According to MN12-SX, tetragonal Ba5As2OTe [P4/mmm] has a calculated band gap of 0.97 eV.
According to DFT-r2SCAN, orthorhombic VCr [Imma] has an interband ε2 (0.5 eV) of 67, an interband ε2 (0.75 eV) of 47, an interband ε2 (1 eV) of 32, an interband ε2 (1.25 eV) of 20, an interband ε2 (1.5 eV) of 17 and an interband ε2 (2 eV) of 24.
At the rSCAN level, orthorhombic Fe4Co3PdB4 [Amm2] shows a net magnetic moment of 1.14 μB/atom.
According to DFT-PBEsol, Co2PdSn4 [R-3m] (+2.25% biaxial strain in the (0001) plane, other dimensions held) has a lowest optical phonon at the zone centre (negative if imaginary) of 85.08 cm⁻¹.
At the DFT-r2SCAN level, CsCl-type LiAg [Pm-3m] shows a states at the Fermi level per eV per atom of its element (Ag 4d) of 0.025.
According to DFT-r2SCAN, tetragonal CoRhPt2 [P4mm] has a permittivity at 633 nm (ε1) of -22 and a permittivity at 633 nm (ε2) of 26.
According to r2SCAN+rVV10, the ZrIr3 (100)/Ir3Si (101) interface has a work of separation of 5.35 J/m², a shortest distance across of 2.38 Å and a contact potential of -0.358 eV.
At the r2SCAN+U+rVV10 level, TlZnCrCl6 [P312] shows a mean Bader charge (Tl) of 0.80 e, a mean Bader charge (Zn) of 1.23 e, a mean Bader charge (Cr) of 1.67 e and a mean Bader charge (Cl) of -0.62 e.